Computed values

- YAu [Cmcm]: HSE06 unit cell volume (8 atoms) 191.8 Å³